Cd3Be5Se4Te4 (R3m) by PBEsol => unit cell volume (hexagonal axes, Z = 3) 1132 Å³, volume per atom 23.58 Å³